Computed values

* CrSeBr (P3m1), sheet, 3-layer slab: r2SCAN+rVV10 maximum site-projected spin moment 3.082 μ_B, orbital moment m_orb of the most strongly magnetic element 0.004 μ_B
* (110) BaVS₃ surface (C222₁), film 17.2 angstroms in thickness: r2SCAN maximum site-projected spin moment 1.013 μ_B